| formula | symmetry | theory | remark | result |
|---|---|---|---|---|
| In2Cu | C2/c | r2SCAN+SOC | - | unit-cell volume 243.1 Å³; number of atoms in the cell 12 |
| Mg3HfO2(BO3)2 | P21/c | r2SCAN+rVV10 | - | unit-cell volume (56 atoms) 555.0 Å³ |
| Al3Ba2Si | Pmm2, orthorhombic | DFT-r2SCAN | - | unit-cell volume (6 atoms) 178.7 Å³ |
| ZrHfO4 | I-4m2, tetragonal | MS-B86bl | - | unit-cell volume 171.5 Å³; number of atoms in the cell 12 |
| FeCaC | P4/nmm, tetragonal | DFT-r2SCAN | - | unit-cell volume (6 atoms) 95.76 Å³ |
| ZnLa6GeC2 | P4/mmm, tetragonal | SevenNet-l3i5 (machine-learned potential) | - | unit-cell volume (Z = 1) 280.2 Å³; volume per atom 28.02 Å³ |
| Au2Cs2Se3S | Amm2, orthorhombic | PET-OMat-S (machine-learned potential) | - | unit-cell volume 533.9 Å³; number of atoms in the cell 16; volume per atom 33.37 Å³ |
| Ti2ZrAl5 | I4/mmm | DFT (LDA) | - | unit-cell volume 255.1 Å³; number of atoms in the cell 16 |
| GaAl2As3 | P3m1 | optB88-vdW | - | unit-cell volume (Z = 1) 144.0 Å³ |
| CH7P7O4 | Pc | rVV10 | - | unit-cell volume 558.7 Å³; number of formula units Z 2; volume per atom 14.70 Å³ |
| cubic perovskite PbBaO3 | - | DFT-PBEsol | - | unit-cell volume (Z = 1) 78.64 Å³ |
| LaSCl | Pnma | DFT-PBE | - | unit-cell volume (12 atoms) 290.8 Å³; volume per atom 24.23 Å³ |
| AlPO2Se2 | P1, triclinic | MS-PBEl | - | unit-cell volume 134.2 Å³; number of formula units Z 1 |
| MnCd2Rb3Br9 | P-3m1, trigonal | r2SCAN+U+rVV10 | - | unit-cell volume (Z = 1) 476.2 Å³ |
| AlGa3N3P | Cm, monoclinic | DFT-r2SCAN | - | unit-cell volume 209.8 Å³; number of formula units Z 2; volume per atom 13.11 Å³ |
| In2Na4PSb | Amm2, orthorhombic | HSE12s | - | unit-cell volume 424.3 Å³; number of atoms in the cell 16 |
| Ni3Co6V2Ta | R-3m, rhombohedral | DFT-r2SCAN | doubtful | unit-cell volume (hexagonal axes) 405.6 Å³; number of atoms in the cell 36 |
| ZnCuS2 | P3m1, trigonal | DFT-PBEsol | - | unit-cell volume 72.16 Å³; number of formula units Z 1; volume per atom 18.04 Å³ |
| pyrite-type CdO2 | - | r2SCAN+rVV10 | - | unit-cell volume 148.2 Å³; number of formula units Z 4; volume per atom 12.35 Å³ |
| SnPt2Mg2Sb | R3m, rhombohedral | DFT-r2SCAN | - | unit-cell volume (hexagonal axes) 374.2 Å³; number of atoms in the cell 18 |
| GaAlIn2Sb4 | I-4, tetragonal | PET-OMAD-S (machine-learned potential) | - | unit-cell volume 504.8 Å³; number of formula units Z 2 |
| ScCuF6 | R-3m | SevenNet-0 (machine-learned potential) | - | unit-cell volume (hexagonal axes) 244.3 Å³; number of formula units Z 3 |
| Ga2BaO4 | C2, monoclinic | DFT-r2SCAN | - | unit-cell volume 442.3 Å³; number of atoms in the cell 28 |
| TaMgLaSrO6 | Pc, monoclinic | DFT-r2SCAN | - | unit-cell volume 253.4 Å³; number of atoms in the cell 20 |
| Au4Pd3Hf2 | C2/m, monoclinic | DFT-r2SCAN | - | unit-cell volume (Z = 2) 304.5 Å³ |
| NbRb3Se3Te | Cmc2_1, orthorhombic | DFT-r2SCAN | - | unit-cell volume 1227 Å³; number of atoms in the cell 32 |
| InGa2ScN4 | P-42m | DFT (LDA) | - | unit-cell volume 101.2 Å³; number of formula units Z 1 |
| VTiN2 | P4/mmm, tetragonal | DFT-r2SCAN | - | unit-cell volume (Z = 1) 37.12 Å³ |
| AlGa3BP5 | R3m, rhombohedral | PET-MAD-S 1.6 (machine-learned potential) | - | unit-cell volume (hexagonal axes) 555.9 Å³; number of formula units Z 3; volume per atom 18.53 Å³ |
| ZrSe2 | P-3m1 | GFN1-xTB (tight binding) | doubtful: it relaxed to a cell whose proportions differ from the given one's by over 8% | unit-cell volume 73.41 Å³; number of atoms in the cell 3; volume per atom 24.47 Å³ |
| Ga4PtSr | Cmcm, orthorhombic | DFT-r2SCAN | - | unit-cell volume (Z = 4) 470.6 Å³ |
| Pt6SiGe3 | C2/m, monoclinic | PET-OMAD-S (machine-learned potential) | - | unit-cell volume (20 atoms) 311.0 Å³ |